Simulation summary

Within r2SCAN with hybrid band edges, amorphous Ge0.6Zr0.4O2 on GaN (remark: a learned potential made the glass) is found to have a VBO (hole barrier) of 1.667 eV.